Calculated properties

Sr2ZnBi2 in Pbcm; r2SCAN+rVV10; ⟨q_Bader⟩(Sr): 1.41 e; ⟨q_Bader⟩(Zn): -0.01 e; ⟨q_Bader⟩(Bi): -1.40 e
Np3PN6 in Cmc21; r²SCAN; convex hull distance ΔE_hull: 30 meV atom⁻¹; cohesive energy per atom: 5.89 eV/atom; mass per unit volume: 10.27 g/cc; ΔH_f (incl. SOC): -1.388 eV/atom
monoclinic Y2CoSi2 in C2/m, monoclinic; r²SCAN (remark: metallic, and in good metals electrons carry most of the heat); K/μ: 1.42; longitudinal wave speed c_L: 6.10 km s⁻¹; transverse sound velocity: 3.67 km s⁻¹; average acoustic velocity: 4.06 km s⁻¹; Debye temperature T_D: 454 K; theoretical minimum κ_L: 1.1 W/mK
trigonal LiGaUCl6 in P-31c, trigonal; r2SCAN+U; electron effective mass for density of states calculations: 17 m_0; N_c at 300 K: 1.8e+21 cm⁻³; energy difference from the first conduction band to the next with the same spin: 0.00 eV; energy of the opposite-spin conduction band minimum above the CBM: 0.93 eV; hole mass: 1.9 m_0; hole DOS mass m_dh: 1.1 m_0